When InTa2Se4 (No. 44) is calculated with r2SCAN, the cell volume (14 atoms) is 348.9 Å³. We ran r2SCAN on Ge3SiO8 (No. 14) and found that its cell volume is 213.8 Å³, its number of formula units Z is 2 and its volume per atom is 8.910 Å³. We ran SCAN+rVV10 on CaSiN2 (I-42d) and found that its unit-cell volume (Z = 4) is 190.3 Å³ and its volume per atom is 11.90 Å³. When C10H8ClN3 (No. 2) is calculated with LDA, the cell volume V is 407.0 Å³, the number of atoms in the cell is 44 and the volume per atom is 9.250 Å³. When ScCo2 (Fd-3m) is calculated with PBEsol, the cell volume V (24 atoms) is 311.0 Å³. We ran HSE06 on Ta3Mn2Fe (No. 123) (remark: doubtful: the cell isn't fully relaxed) and found that its volume of the conventional unit cell (Z = 1) is 85.54 Å³ and its volume per atom is 14.26 Å³. We ran PET-OMat-S (machine-learned potential) on stishovite (SiO2) (P42/mnm) and found that its cell volume V is 48.30 Å³ and its number of formula units Z is 2. We ran WC on full-Heusler TaFe2Al (Fm-3m) and found that its volume of the conventional unit cell (Z = 4) is 202.1 Å³ and its volume per atom is 12.63 Å³. We ran PBE+U on tetragonal scheelite BiVO4 and found that its conventional cell volume (24 atoms) is 321.6 Å³. When NaHg2GaS4 (No. 121) is calculated with HSE06, the volume of the unit cell is 393.4 Å³ and the number of atoms in the cell is 16. When Sr2Hg2PbBi (No. 156) is calculated with HSE06, the conventional cell volume is 189.7 Å³ and the number of formula units Z is 1. When Ti3In (No. 123) is calculated with r2SCAN, the conventional cell volume is 72.56 Å³, the number of formula units Z is 1 and the volume per atom is 18.14 Å³. When Ba2SbI (No. 166) is calculated with r²SCAN+rVV10, the cell volume (hexagonal axes, 12 atoms) is 542.3 Å³. We ran r2SCAN on SrCd2SnSi (No. 107) and found that its conventional cell volume is 254.6 Å³ and its number of atoms in the cell is 10. We ran MEAM (force field) on Fe (Fm-3m) and found that its volume of the conventional unit cell is 47.09 Å³ and its number of atoms in the cell is 4. We ran BEEF-vdW on NaZnSO4F (No. 15) and found that its unit cell volume (32 atoms) is 393.1 Å³. We ran optPBE-vdW on Sn4Se3S3 (P2/m) and found that its volume of the conventional unit cell is 259.5 Å³ and its number of atoms in the cell is 10. When NaNiRuF6 (No. 149) is calculated with r²SCAN+rVV10, the unit cell volume (Z = 1) is 103.3 Å³ and the volume per atom is 11.48 Å³. When YTh3 (No. 221) is calculated with r2SCAN, the volume of the unit cell is 129.4 Å³, the number of formula units Z is 1 and the volume per atom is 32.35 Å³. We ran PBE on GaN (No. 187) and found that its volume of the unit cell (2 atoms) is 20.72 Å³. We ran r2SCAN on Ba2IrO6 (No. 225) and found that its unit cell volume (36 atoms) is 545.5 Å³. We ran r2SCAN on antifluorite Li2Se and found that its unit-cell volume (Z = 4) is 216.8 Å³. We ran r2SCAN on Zr2RuOsFe2Sn2 (P-42m) and found that its conventional cell volume (Z = 2) is 254.9 Å³. When AlO(OH) (No. 87) is calculated with r2SCAN, the unit cell volume is 281.6 Å³ and the number of atoms in the cell is 32. When Co2N3 (P-3m1) is calculated with PBEsol, the unit cell volume is 40.30 Å³ and the number of formula units Z is 1. When Ga2In4N3As3 (Pmm2) is calculated with PBEsol, the cell volume is 233.6 Å³ and the number of atoms in the cell is 12. When Cu2TiTe3 (No. 59) is calculated with r²SCAN+rVV10, the unit-cell volume is 309.2 Å³, the number of atoms in the cell is 12 and the volume per atom is 25.77 Å³. We ran rev-vdW-DF2 on TaFe4Pd (No. 216) and found that its unit cell volume (Z = 4) is 298.9 Å³. We ran r²SCAN+rVV10 on Cu2MgSiSe3S (No. 8) and found that its unit cell volume is 332.5 Å³ and its number of atoms in the cell is 16. We ran rigid-ion Morse (force field) on cubic CaTiO3 (No. 221) and found that its cell volume V is 56.97 Å³ and its number of formula units Z is 1. When TaMo (Pm-3m) is calculated with r2SCAN, the unit cell volume (2 atoms) is 33.24 Å³. When C40 TaSi2 (P6422) is calculated with rSCAN, the unit cell volume (Z = 3) is 130.0 Å³.